Simulation summary

[r2SCAN] tetragonal AlGa4Cu3La2 [P-4m2, tetragonal]: 5d orbital population per La atom (occupied states) = 2.2, occupied La 5d band center relative to the Fermi level = -2.28 eV, 4f orbital population per La atom (occupied states) = 0.2, occupied La 4f band center relative to the Fermi level = -1.69 eV, 3d orbital population per Cu atom (occupied states) = 9.7, occupied Cu 3d band center relative to the Fermi level = -3.24 eV
[r2SCAN] orthorhombic Ba4GeSb [Pnma, orthorhombic]: 5s orbital population per Sb atom (occupied states) = 1.8, occupied Sb 5s band center relative to the Fermi level = -9.01 eV, 5p orbital population per Sb atom (occupied states) = 4.9, occupied Sb 5p band center relative to the Fermi level = -2.26 eV